First-principles data

Task: estimate the HSE03 result for CdMn₂O₄ (No. 74).
Answer: unit cell volume (28 atoms) 332.8 Å³ and volume per atom 11.89 Å³

Q: What does r2SCAN+U give for O₃W (No. 14)?
A: The cell volume V (16 atoms) is 212.2 Å³ and the volume per atom is 13.26 Å³.

Q: What does optB86b-vdW give for CdMg₃ (No. 194)?
A: The unit cell volume is 171.8 Å³ and the number of formula units Z is 2.

Task: estimate the PBEsol result for Au2In2TeSe3 (P1).
Answer: unit cell volume 215.4 Å³, number of formula units Z 1 and volume per atom 26.93 Å³